DFT results

Crystal, Space group, Functional, Result
Ni3Cu2, R-3m, GGA-PBEsol, unit cell volume (hexagonal axes) 160.7 Å³; number of formula units Z 3; volume per atom 10.71 Å³
La2Cu2AlInGa4, Pmm2, HSE, cell volume V (10 atoms) 200.7 Å³
TaTiNb5Pd, No. 71, PET-MAD-S 1.6 (machine-learned potential), cell volume V (16 atoms) 279.1 Å³
HgZn7S6Te2, P3m1, GGA-PBEsol, conventional cell volume 353.2 Å³; number of atoms in the cell 16; volume per atom 22.07 Å³
Sr2Sc2Ag2TeSe5, No. 8, GGA-PBEsol, volume of the unit cell (24 atoms) 573.7 Å³
NaSbO3·H2O, No. 12, r2SCAN+rVV10, unit-cell volume (32 atoms) 349.1 Å³
B3N2P, No. 119, PET-MAD-S 1.6 (machine-learned potential), conventional cell volume (Z = 2) 91.16 Å³
Th2S3-type titanium(III) oxide, -, r²SCAN, unit-cell volume (Z = 4) 179.8 Å³
cadmium oxide, No. 156, SevenNet-0 (machine-learned potential), unit cell volume 170.5 Å³; number of atoms in the cell 10; volume per atom 17.05 Å³
AuGaSiO5, No. 11, r²SCAN, unit cell volume (Z = 2) 194.6 Å³; volume per atom 12.16 Å³
HfZrSe10, Amm2, r2SCAN+rVV10, volume of the unit cell 627.9 Å³; number of formula units Z 2; volume per atom 26.16 Å³
LiO, P42/mnm, PET-MAD-S 1.6+D3(BJ) (machine-learned potential), cell volume 74.90 Å³; number of atoms in the cell 8
HfRu2Ga, No. 123, PET-OMat-S (machine-learned potential), cell volume V (4 atoms) 61.55 Å³
Ta2WO8, No. 8, MS-PBEl, cell volume (22 atoms) 310.5 Å³
Zr3O, No. 167, GGA-PBEsol, "volume of the unit cell (hexagonal axes, Z = 6) 418.9 Å³; volume per atom 17.45 Å³"
HfSn2S6, No. 162, r2SCAN+rVV10, unit cell volume (9 atoms) 208.7 Å³; volume per atom 23.19 Å³